Calculations on WMoTeSe3 (P3m1) with r²SCAN+rVV10 yield an electron density of states mass of 1.4 m_e, an effective density of conduction states at 300 K of 4e+19 per cm³, a distance to the next conduction band of 0.26 eV, a hole mass of 0.94 m_e, a hole density of states mass of 2.4 m_e and an effective density of valence states at 300 K of 9.4e+19 per cm³. With r²SCAN+rVV10, we obtain for Pb2SnS3 (Imm2) an electron density of states mass of 0.24 m_e, an effective density of conduction states at 300 K of 2.9e+18 per cm³, a distance to the next conduction band of 1.30 eV, a hole mass of 0.13 m_e, a hole density of states mass of 0.19 m_e and an effective density of valence states at 300 K of 2.1e+18 per cm³. With r²SCAN+rVV10, we obtain for monoclinic C11H13BrO2Se (Cc) an electron density of states mass of 5.6 m_e, an effective density of conduction states at 300 K of 3.3e+20 per cm³, a distance to the next conduction band of 0.00 eV, a hole mass of 6.4 m_e, a hole density of states mass of 5.4 m_e and an effective density of valence states at 300 K of 3.2e+20 per cm³. Calculations on trigonal CsLiNbF6 (cesium lithium niobium fluoride) (P312) with r2SCAN yield an electron density of states mass of 19 m_e, an effective density of conduction states at 300 K of 2e+21 per cm³, a distance to the next conduction band of its spin of 0.00 eV, a distance to the conduction bottom of the other spin of 0.46 eV, a hole density of states mass of 26 m_e and an effective density of valence states at 300 K of 3.4e+21 per cm³. Calculations on orthorhombic Cs2MnAuSe4 (cesium manganese gold selenide) (Amm2) with r²SCAN+rVV10 yield an electron density of states mass of 0.93 m_e, an effective density of conduction states at 300 K of 2.2e+19 per cm³, a distance to the next conduction band of its spin of 0.37 eV, a hole mass of 4.6 m_e, a hole density of states mass of 5.8 m_e and an effective density of valence states at 300 K of 3.5e+20 per cm³. Calculations on hexagonal Co3MnO8 (cobalt manganese oxide) (P6_3mc) with r²SCAN+U yield an electron density of states mass of 13 m_e, an effective density of conduction states at 300 K of 1.2e+21 per cm³, a distance to the next conduction band of its spin of 0.00 eV, a hole mass of 16 m_e, a hole density of states mass of 20 m_e and an effective density of valence states at 300 K of 2.2e+21 per cm³. Calculations on tetragonal C14H6CoKN2O8 (I4_1/a) with r²SCAN+rVV10 yield an electron density of states mass of 20 m_e, an effective density of conduction states at 300 K of 2.2e+21 per cm³, a distance to the next conduction band of 0.00 eV, a hole density of states mass of 22 m_e, an effective density of valence states at 300 K of 2.5e+21 per cm³ and a distance to the next valence band of 0.00 eV. Calculations on ZnSc2F8 (C2/m) with r2SCAN yield an electron density of states mass of 5.2 m_e, an effective density of conduction states at 300 K of 2.9e+20 per cm³, a distance to the next conduction band of 0.22 eV, a hole mass of 5.8 m_e, a hole density of states mass of 9.2 m_e and an effective density of valence states at 300 K of 7e+20 per cm³. Calculations on Sr3Se2S (Immm) with r²SCAN+rVV10 yield an electron density of states mass of 0.95 m_e, an effective density of conduction states at 300 K of 2.3e+19 per cm³, a distance to the next conduction band of 0.62 eV, a hole mass of 0.84 m_e, a hole density of states mass of 1.1 m_e and an effective density of valence states at 300 K of 2.8e+19 per cm³. Calculations on monoclinic RbCoUN3 (rubidium cobalt uranium nitride) (P2_1/m) with r2SCAN yield an electron density of states mass of 13 m_e, an effective density of conduction states at 300 K of 1.2e+21 per cm³, a distance to the next conduction band of its spin of 0.01 eV, a hole mass of 2.9 m_e, a hole density of states mass of 4.1 m_e and an effective density of valence states at 300 K of 2.1e+20 per cm³. With r²SCAN+U, we obtain for cubic Fr2CeCuCl6 (francium cerium copper chloride) (Fm-3m) an electron density of states mass of 12 m_e, an effective density of conduction states at 300 K of 1e+21 per cm³, a distance to the next conduction band of its spin of 0.00 eV, a distance to the conduction bottom of the other spin of 0.90 eV, a hole mass of 3.5 m_e and a hole density of states mass of 16 m_e. With r²SCAN+rVV10, we obtain for C8H14N2O5 (Cc) an electron density of states mass of 8.5 m_e, an effective density of conduction states at 300 K of 6.3e+20 per cm³, a distance to the next conduction band of 0.00 eV, a hole mass of 3.4 m_e, a hole density of states mass of 4.5 m_e and an effective density of valence states at 300 K of 2.4e+20 per cm³. With r²SCAN+rVV10, we obtain for AlNS2Cl4 (Pnma) an electron density of states mass of 14 m_e, an effective density of conduction states at 300 K of 1.3e+21 per cm³, a distance to the next conduction band of 0.00 eV, a hole mass of 3.5 m_e, a hole density of states mass of 6.9 m_e and an effective density of valence states at 300 K of 4.6e+20 per cm³. Calculations on orthorhombic Ca2MgWN4 (calcium magnesium tungsten nitride) (Pmn2_1) with r2SCAN yield an electron density of states mass of 2.3 m_e, an effective density of conduction states at 300 K of 8.8e+19 per cm³, a distance to the next conduction band of 0.21 eV, a hole mass of 2.6 m_e, a hole density of states mass of 3.2 m_e and an effective density of valence states at 300 K of 1.4e+20 per cm³. With r2SCAN, we obtain for Hf2ON2 (P1) an electron density of states mass of 0.65 m_e, an effective density of conduction states at 300 K of 1.3e+19 per cm³, a distance to the next conduction band of 0.62 eV, a hole mass of 2.8 m_e, a hole density of states mass of 5.1 m_e and an effective density of valence states at 300 K of 2.9e+20 per cm³. With r²SCAN+rVV10, we obtain for Ge3SiTe4 (Pmn21) an electron density of states mass of 0.42 m_e, an effective density of conduction states at 300 K of 6.8e+18 per cm³, a distance to the next conduction band of 0.00 eV, a hole mass of 0.068 m_e, a hole density of states mass of 0.41 m_e and an effective density of valence states at 300 K of 6.5e+18 per cm³.